## FePtMn (Imm2)
PBE results
remark: not the ground state
conventional cell volume: 84.00 Å³
number of formula units Z: 2

## BiGaTeO6 (P-31c)
PBE results
conventional cell volume: 239.8 Å³
number of formula units Z: 2

## VTe4Br (C2/c)
r²SCAN+rVV10 results
conventional cell volume (24 atoms): 700.6 Å³

## InGa2AlAs4 (Cm)
PET-OMAD-S (machine-learned potential) results
conventional cell volume: 385.2 Å³
number of atoms in the cell: 16

## anosovite-type tritantalum pentanitride
B3LYP results
conventional cell volume: 417.3 Å³
number of formula units Z: 4

## AuCu3In4 (P2/m)
PBE results
conventional cell volume: 164.4 Å³
number of atoms in the cell: 8

## Lu2Co2Pb (Cmmm)
r²SCAN results
conventional cell volume: 201.8 Å³
number of formula units Z: 2

## MgNiGa2Al11 (I4mm)
r²SCAN results
conventional cell volume (Z = 2): 470.7 Å³